First-principles data

Crystal & Symmetry & Case & measured & Method & Remark & γ [mJ/(mol K²)] \\
\hline
Hf3ScCo2 & Fmm2 & - & - & PBEsol+DMFT & - & 14.976 \\
(100) HfVGe surface & P4/nmm & t$_{film}$ = 3.7 Å & - & PBEsol+DMFT & - & 11.475 \\
NiGe & P2$_{1}$3 & - & - & PBEsol+DMFT & - & 1.106 \\
VMo$_{2}$ & P$\bar{3}$m1 & - & - & PBEsol+DMFT & - & 4.470 \\
Sc$_{2}$Ti$_{6}$N & Fm$\bar{3}$m & - & - & PBEsol+DMFT & - & 35.631 \\
TiTaZrAl$_{5}$ & P4/mmm & - & - & PBEsol+DMFT & - & 8.552 \\
VFeCoGa & F-43m & -1.6% biaxial strain in the (001) plane & - & PBEsol+DMFT & - & 23.564 \\
Ni3SbI3 & Pm & - & - & PBEsol+DMFT & - & 52.535 \\
CoNi$_{2}$Te$_{2}$ & Ibam & - & - & PBEsol+DMFT & - & 8.815 \\
W2Mo2CrN5 & P3m1 & -1.5% uniaxial strain along [0001] & - & PBEsol+DMFT & - & 30.59 \\
CoPdSe$_{3}$ & R3c & - & - & PBEsol+DMFT & - & 11.225 \\
V5CrFe4 & P4/mmm & - & - & PBEsol+DMFT & - & 76.67 \\
Ir3Co4 & Imm2 & - & - & PBEsol+DMFT & not the ground state & 51.940 \\
CV$_{2}$ & P$\bar{3}$m1 & +1% uniaxial deformation along [0001] & unstrained VC0.5 (alloy, orthorhombic, Pbcn): Sommerfeld coefficient 2.27 mJ/(mol K²) & PBEsol+DMFT & - & 3.066 \\
Ni$_{5}$Co$_{2}$Sn & I4/mmm & under 2.5 GPa pressure & - & PBEsol+DMFT & - & 129.60 \\
Ti$_{2}$CS & R3m & - & Ti2CS (MAX phase, P63/mmc): Sommerfeld coefficient 3.8 mJ/(mol K²) (low-temperature heat capacity) & PBEsol+DMFT & - & 1.192 \\
MnCuAl & P4/nmm & - & - & PBEsol+DMFT & - & 8.073 \\
Ca2CuO3 & Immm & -2% biaxial strain in the (100) plane & - & PBEsol+DMFT & doubtful: the run may have ended in a false, metastable or unconverged electronic or spin state & 4.260 \\
(110) HfNbMnCo surface & F$\bar{4}$3m & t$_{film}$ = 4.3 Å & - & PBEsol+DMFT & - & 46.12 \\
Co$_{3}$AlCu$_{3}$ & Imm2 & - & - & PBEsol+DMFT & - & 92.19 \\
VSTe & R$\bar{3}$m & - & - & PBEsol+DMFT & - & 24.423 \\
Hf$_{4}$FeZn & P4/mmm & - & - & PBEsol+DMFT & - & 9.522 \\
PdAg3Au3In5 & P3m1 & - & - & PBEsol+DMFT & - & 11.59 \\
(10$\bar{1}$1) Ti$_{2}$Cr$_{2}$C$_{3}$ surface & R$\bar{3}$m & t$_{film}$ = 5.1 Å & - & PBEsol+DMFT & - & 31.066 \\
FeGe$_{2}$ & I4/mcm & -2.4% uniaxial deformation along [001] & - & PBEsol+DMFT & - & 32.07 \\
Fe$_{3}$CuO & Pm$\bar{3}$m & - & - & PBEsol+DMFT & - & 213.50 \\
(010) La$_{2}$RuFeSi$_{4}$ surface & Amm2 & t$_{film}$ = 6.3 Å & - & PBEsol+DMFT & - & 24.784 \\
(010) MgCoAs surface & Pnma & t$_{film}$ = 3.9 Å & - & PBEsol+DMFT & - & 8.943 \\
Nb2V2Si4As3P & I4mm & - & - & PBEsol+DMFT & - & 6.85 \\
Ti$_{6}$CSb & R$\bar{3}$ & - & - & PBEsol+DMFT & - & 14.224 \\
AlMo$_{4}$ & I4/m & - & - & PBEsol+DMFT & - & 7.745 \\
Mn$_{2}$CoAl$_{2}$B$_{2}$ & Cmmm & - & - & PBEsol+DMFT & - & 23.982 \\